Computed values

monoclinic LaMoON₂ (P2₁/c)
functional: DFT (r2SCAN)
energy above the convex hull: 0.0 meV per atom
cohesive energy E_c: 6.17 eV/atom
density of states at the Fermi energy: 0.14 per eV per atom
bare electronic specific heat coefficient γ: 1.65 mJ/(mol K²)
crystal density: 7.28 g/cc

tetragonal Hf-Pd-Ga compound HfPd₉Ga₂ (P4/mmm)
functional: DFT (r2SCAN)
energy above the convex hull: 24 meV per atom
cohesive energy E_c: 4.70 eV/atom
density of states at the Fermi energy: 0.56 per eV per atom
bare electronic specific heat coefficient γ: 16.0 mJ/(mol K²)
crystal density: 11.72 g/cc
ΔE_f with SOC: -0.616 eV/atom

cubic Mg₈Ir₄B (magnesium iridium boride) (Fd-3m)
functional: DFT (r2SCAN)
energy above the convex hull: 15 meV per atom
cohesive energy E_c: 4.14 eV/atom
density of states at the Fermi energy: 0.36 per eV per atom
bare electronic specific heat coefficient γ: 11.0 mJ/(mol K²)
crystal density: 7.20 g/cc
ΔE_f with SOC: -0.397 eV/atom

cubic Sr-Y-Pt compound SrYPt₄ (F-43m)
functional: DFT (r2SCAN)
energy above the convex hull: 60 meV per atom
cohesive energy E_c: 5.79 eV/atom
density of states at the Fermi energy: 0.73 per eV per atom
bare electronic specific heat coefficient γ: 10.32 mJ/(mol K²)
crystal density: 13.77 g/cc
ΔE_f with SOC: -0.997 eV/atom

rhombohedral Ca-Mg-In compound Ca₂Mg₃In (R-3m)
functional: DFT (r2SCAN)
energy above the convex hull: 18 meV per atom
cohesive energy E_c: 2.22 eV/atom
density of states at the Fermi energy: 0.59 per eV per atom
bare electronic specific heat coefficient γ: 8.34 mJ/(mol K²)
crystal density: 2.73 g/cc

rhombohedral Sc-Au-Zn-Al compound Sc₂Au₄ZnAl (R-3m)
functional: DFT (r2SCAN)
energy above the convex hull: 30 meV per atom
cohesive energy E_c: 4.04 eV/atom
density of states at the Fermi energy: 0.45 per eV per atom
bare electronic specific heat coefficient γ: 8.40 mJ/(mol K²)
crystal density: 11.52 g/cc
ΔE_f with SOC: -0.708 eV/atom

tetragonal Y-Mg-Rh-In compound YMgRh₄In₂ (P4/mmm)
functional: DFT (r2SCAN)
energy above the convex hull: 0.0 meV per atom
cohesive energy E_c: 4.76 eV/atom
density of states at the Fermi energy: 0.23 per eV per atom
bare electronic specific heat coefficient γ: 4.24 mJ/(mol K²)
crystal density: 9.34 g/cc

orthorhombic Ba₂Au₃P (barium gold phosphide) (Pmm2)
functional: DFT (r2SCAN)
energy above the convex hull: 50 meV per atom
cohesive energy E_c: 3.83 eV/atom
density of states at the Fermi energy: 0.35 per eV per atom
bare electronic specific heat coefficient γ: 5.04 mJ/(mol K²)
crystal density: 9.10 g/cc
ΔE_f with SOC: -0.879 eV/atom

MgRhCuZn (F-43m)
functional: DFT (r2SCAN)
energy above the convex hull: 42 meV per atom
cohesive energy E_c: 3.44 eV/atom
density of states at the Fermi energy: 0.38 per eV per atom
bare electronic specific heat coefficient γ: 3.60 mJ/(mol K²)
crystal density: 7.76 g/cc

SrCa5Mn4Ga2O16 (Pm)
functional: r2SCAN+U
energy above the convex hull: 2 meV per atom
density of states at the Fermi energy: 0.10 per eV per atom
bare electronic specific heat coefficient γ: 6.4 mJ/(mol K²)
crystal density: 4.58 g/cc

Ba2Sc2Bi2S (I4/mmm)
functional: r2SCAN+rVV10
energy above the convex hull: 21 meV per atom
cohesive energy E_c: 4.35 eV/atom
density of states at the Fermi energy: 0.92 per eV per atom
bare electronic specific heat coefficient γ: 15.12 mJ/(mol K²)
crystal density: 6.18 g/cc
ΔE_f with SOC: -1.328 eV/atom

NbRh2Pt6 (P42/mnm)
functional: DFT (r2SCAN)
energy above the convex hull: 0.0 meV per atom
cohesive energy E_c: 6.12 eV/atom
density of states at the Fermi energy: 0.96 per eV per atom
bare electronic specific heat coefficient γ: 20.25 mJ/(mol K²)
crystal density: 17.99 g/cc
ΔE_f with SOC: -0.391 eV/atom

tetragonal W-Ru-Zn compound WRuZn (P4/nmm)
functional: DFT (r2SCAN)
energy above the convex hull: 66 meV per atom
cohesive energy E_c: 5.32 eV/atom
density of states at the Fermi energy: 0.27 per eV per atom
bare electronic specific heat coefficient γ: 1.89 mJ/(mol K²)
crystal density: 13.46 g/cc
ΔE_f with SOC: -0.071 eV/atom

tetragonal Cu₂SiSe₄ (I-42m)
functional: DFT (r2SCAN)
energy above the convex hull: 61 meV per atom
cohesive energy E_c: 3.51 eV/atom
density of states at the Fermi energy: 0.81 per eV per atom
bare electronic specific heat coefficient γ: 13.37 mJ/(mol K²)
crystal density: 5.06 g/cc

cubic Nb-Ni-Ir compound NbNi₄Ir (F-43m)
functional: DFT (r2SCAN)
energy above the convex hull: 5 meV per atom
cohesive energy E_c: 5.65 eV/atom
density of states at the Fermi energy: 0.55 per eV per atom
bare electronic specific heat coefficient γ: 7.80 mJ/(mol K²)
crystal density: 11.97 g/cc
ΔE_f with SOC: -0.288 eV/atom

Rb6Au4F (P4/mnc)
functional: DFT (r2SCAN)
energy above the convex hull: 11 meV per atom
cohesive energy E_c: 2.49 eV/atom
density of states at the Fermi energy: 0.35 per eV per atom
bare electronic specific heat coefficient γ: 9.0 mJ/(mol K²)
crystal density: 5.61 g/cc
ΔE_f with SOC: -0.723 eV/atom